Computed values

Mg4Ir2B3 in C2/m was studied in DFT (r2SCAN), where its wavelength of the dip in reflectivity equals 490 nm and its dip reflectance equals 31 %.
Within DFT (r2SCAN), La2Pt4GaAs3 in P-4m2 is found to have a volume-specific absorption cross-section σ_abs/V of a small sphere in H₂O (400–700 nm) of 16 μm²/μm³ and a volume-specific absorption cross-section σ_abs/V of a small sphere in H₂O (700–1350 nm) of 8.2 μm²/μm³.
Within DFT (r2SCAN), ScPdPtZn in F-43m is found to have a computed band-gap energy of 0.00 eV.
Sc2PdSi3 in Cm was studied in DFT (r2SCAN), where its ε″ (interband, 3 eV) equals 15 and its ε″ (interband, 5 eV) equals 9.9.
Yb2CoH5 in I4mm was studied in DFT (r2SCAN), where its computed band gap of the insulating spin channel equals 0.28 eV.
Within DFT (r2SCAN), Yb2S3 in R-3c is found to have a total magnetic moment per atom of 0.00 μB/atom.
Within r²SCAN+rVV10, copper gallium sulfide (110) on top of indium niobate (110) is found to have a W_sep of 1.16 J/m^2, a minimum interfacial distance of 1.90 Å and an interface dipole barrier of 0.66 eV.
Within DFT (r2SCAN), SrMg3Ag2 in P6/mmm is found to have a resistivity × MFP, worst axis of 21.0 ×10⁻¹⁶ Ω m².
Y12MgCo6 in Im-3 was studied in DFT (r2SCAN), where its Y 4d contribution to N(E_F) in states per eV per Y atom equals 1.00 and its Co 3d contribution to N(E_F) in states per eV per Co atom equals 0.69.
Within r²SCAN+rVV10, Na2Pb(OH)6 in R-3 is found to have an energy offset between the first and second valence bands of 0.02 eV.
Si on B's site in BiB3O6 in Pca21 (site 4a at 0.07 0.67 0.55) was studied in r²SCAN with HSE06 band edges (remark: further charges may be stable), where its (+1/0) CTL above the VBM equals 4.55 eV and its (+1/0) CTL below the CBM equals 0.82 eV.
CuNiO2 in C2/m (spins parallel) was studied in BEEF-vdW, where its cell volume per atom equals 10.0 Å^3/atom.